{"formula": "AgGa₂Se₄", "sg": "No. 111", "case": "lithium at the silver position (Li_Ag), 1 out of 4", "xc": "r2SCAN", "N(E) within ~0.4 eV of E_F [states/eV per atom]": 0.415}
{"formula": "Cu₃Ge (tricopper germanide)", "sg": "No. 194", "case": "neutral copper on the germanium site (Cu_Ge), supercell size: 24 atoms", "xc": "LDA", "N(E) within ~0.4 eV of E_F [states/eV per atom]": 0.294}
{"formula": "Ca₂Pd₂Si", "sg": "No. 43", "xc": "PBEsol", "N(E) within ~0.4 eV of E_F [states/eV per atom]": 0.415}
{"formula": "HfTa₃C₄", "sg": "No. 65", "xc": "PBEsol", "N(E) within ~0.4 eV of E_F [states/eV per atom]": 0.290}
{"formula": "Sr₂CuAgAl₄Si₂", "sg": "No. 5", "xc": "r²SCAN+D3(BJ)-ATM", "N(E) within ~0.4 eV of E_F [states/eV per atom]": 0.220, "energy relative to the composition-weighted average of SrAgAl₂Si and SrCuAl₂Si in their Imm2 forms [meV per atom]": -1.121}
{"formula": "1T-zirconium(IV) telluride", "sg": "No. 164", "xc": "PBEsol", "remark": "doubtful", "N(E) within ~0.4 eV of E_F [states/eV per atom]": 0.310}
{"formula": "La₂Cu₂O₅", "sg": "No. 55", "case": "+1.6% (100) biaxial strain", "xc": "TASK", "N(E) within ~0.4 eV of E_F [states/eV per atom]": 0.232}
{"formula": "CaPd₁₂", "sg": "No. 191", "case": "cadmium at the palladium position (Cd_Pd) (15-fold site), 2.78% Cd doping", "xc": "optB86b-vdW", "N(E) within ~0.4 eV of E_F [states/eV per atom]": 1.371}
{"formula": "ordered Ba₀.₅Sr₀.₅Mg₂Cu₂", "sg": "No. 65", "xc": "MS0", "N(E) within ~0.4 eV of E_F [states/eV per atom]": 0.539, "energy relative to the composition-weighted average of BaMg₂Cu₂ and SrMg₂Cu₂ in their I4/mmm forms [meV per atom]": 3.868}
{"formula": "Fe₅Co", "sg": "No. 10", "xc": "PBEsol+SOC", "N(E) within ~0.4 eV of E_F [states/eV per atom]": 0.794, "largest local magnetic moment (spin contribution) [μB]": 2.585, "largest orbital moment magnitude on any atom [μB]": 0.076}
{"formula": "AlB2-type MnB2", "sg": "P6/mmm", "case": "V substituting for Mn, 1 in 8", "xc": "r2SCAN", "N(E) within ~0.4 eV of E_F [states/eV per atom]": 0.229, "spin polarization near the Fermi level [%]": -39.59, "net spin magnetization integrated over the cell [μB]": 1.438, "largest local magnetic moment (spin contribution) [μB]": 3.098}
{"formula": "Fe₂Ni₉Si", "sg": "No. 123", "xc": "WC", "N(E) within ~0.4 eV of E_F [states/eV per atom]": 0.852, "spin polarization near the Fermi level [%]": -41.38, "largest local magnetic moment (spin contribution) [μB]": 2.873}
{"formula": "Nb₂WTiO₈", "sg": "No. 65", "xc": "optB86b-vdW", "N(E) within ~0.4 eV of E_F [states/eV per atom]": 0.483}
{"formula": "Cu₆Zn₅Ge", "sg": "No. 10", "case": "cobalt at the copper position (Co_Cu) (next to 4 Cu, 2 Ge and 6 Zn), 1 out of 12", "xc": "r2SCAN", "remark": "doubtful: the cells may differ in a second way, such as a distortion that only some of them made, so their differences needn't come from the stated change", "N(E) within ~0.4 eV of E_F [states/eV per atom]": 0.270}
{"formula": "Cu₂Al₃", "sg": "No. 164", "xc": "WC", "N(E) within ~0.4 eV of E_F [states/eV per atom]": 0.264}
{"formula": "Li2CuBiS4", "sg": "I-42m", "xc": "PBEsol", "N(E) within ~0.4 eV of E_F [states/eV per atom]": 0.396, "Hill shear modulus [GPa]": 13.19, "VRH-averaged elastic modulus E [GPa]": 35.86, "c11 [GPa]": 57.72, "c12 [GPa]": 47.13, "c13 [GPa]": 33.12}
{"formula": "Cu₃Ni₃C₂", "sg": "No. 148", "case": "2:2 superlattice", "xc": "TM", "remark": "doubtful: the average over energy may be far from the value at the Fermi level itself, and can even change the other way", "N(E) within ~0.4 eV of E_F [states/eV per atom]": 0.432}
{"formula": "YNbSe₄", "sg": "No. 15", "case": "-2% (010) biaxial strain", "xc": "r2SCAN", "N(E) within ~0.4 eV of E_F [states/eV per atom]": 0.083, "energy relative to the unstrained structure [meV per atom]": 8.437, "half-trace of the in-plane stress tensor (compression negative) [GPa]": -2.735}
{"formula": "PuPd₂Si₂", "sg": "No. 139", "xc": "HSE06", "N(E) within ~0.4 eV of E_F [states/eV per atom]": 0.506, "largest local magnetic moment (spin contribution) [μB]": 4.831}
{"formula": "La₂IrIn₈", "sg": "No. 123", "case": "neutral indium on the lanthanum site (In_La), supercell size: 33 atoms", "xc": "r²SCAN+SOC", "N(E) within ~0.4 eV of E_F [states/eV per atom]": 0.409}
{"formula": "Ta₂Nb₅V₅", "sg": "No. 13", "case": "2:2 superlattice", "xc": "r2SCAN", "N(E) within ~0.4 eV of E_F [states/eV per atom]": 1.321}
{"formula": "Sr₂CaMgCu₄Sb₄", "sg": "No. 12", "xc": "rev-vdW-DF2", "N(E) within ~0.4 eV of E_F [states/eV per atom]": 0.121}
{"formula": "ordered ZrSi₀.₅Ge₀.₅", "sg": "No. 26", "case": "1:1 superlattice", "xc": "SCAN", "N(E) within ~0.4 eV of E_F [states/eV per atom]": 0.288}
{"formula": "TiAlB₄", "sg": "No. 191", "case": "2:2 superlattice", "xc": "HLE17", "N(E) within ~0.4 eV of E_F [states/eV per atom]": 0.231}